Computed values

crystal; symmetry; theory; result
Zr4CuS8; F-43m; DFT (r2SCAN); "shear modulus of elasticity 32.0 GPa; modulus of elasticity in tension 82.6 GPa; Poisson's ratio σ 0.29; theoretical density 4.02 g/cm³; bulk modulus 65.7 GPa; universal anisotropy index (5G_V/GR + KV/KR − 6) 0.22"
ScCuSeS; C2/m; the RPA on the bulk modulus (on r2SCAN's orbitals); bulk modulus in the random-phase approximation 72.9 GPa
AlPdLi2; F-43m; DFT (r2SCAN); "shear modulus of elasticity 32.5 GPa; modulus of elasticity in tension 85.0 GPa; Poisson's ratio σ 0.31; theoretical density 4.38 g/cm³; bulk modulus 73.2 GPa; universal anisotropy index (5G_V/GR + KV/KR − 6) 1.8"
La2ZrPt4Ga3; P-4m2; DFT (r2SCAN); "absorptive part of the interband relative permittivity at 3 eV 9.9; absorptive part of the interband relative permittivity at 5 eV 9.3"
ScCo2RuB; P4/mmm; DFT (r2SCAN); "magnetic moment on the scandium atom -0.17 Bohr magnetons; magnetic moment on the cobalt atom 1.17 Bohr magnetons; magnetic moment on the ruthenium atom 0.07 Bohr magnetons; magnetic moment on the boron atom -0.07 Bohr magnetons"
Co3Ga2Ge2; Immm; DFT (r2SCAN); mean ε2 over 800–2500 nm (interband only, no Drude term) 16
Nb3Te4; P63/m; r2SCAN+rVV10; "elastic tensor component C11 99.0 GPa; elastic tensor component C12 37.5 GPa; elastic tensor component C13 49.1 GPa; elastic tensor component C33 140 GPa; elastic tensor component C44 58.5 GPa"
TaB2(10-11) covered by Ru2Si(010); -; r2SCAN+rVV10; "ideal work of separation 3.89 J m-2; shortest nearest-neighbour distance across the interface 2.07 angstrom; ΔΦ (Ru2Si relative to TaB2) 0.367 eV"